Calculated properties

We ran DFT (r2SCAN) on CaSeO4 [Cmce] and found that its Δa/a$_{0}$ in percent at a ΔV/V$_{0}$ of 1% is 0.33, its Δb/b (%) per 1% ΔV/V is 0.40 and its Δc/c (%) per 1% ΔV/V is 0.27.